Calculations on B19 IrW [Pmma] with r2SCAN yield a bulk resistivity at room temperature of 12.0 micro-ohm cm.